DFT results

Within r2SCAN, Ru5Ir (space group P-62m) is found to have an interband ε2 at 0.5 eV of 51, an interband ε2 at 0.75 eV of 43, an interband ε2 at 1 eV of 41, an interband ε2 at 1.25 eV of 33, an interband ε2 at 1.5 eV of 38 and an interband ε2 at 2 eV of 56.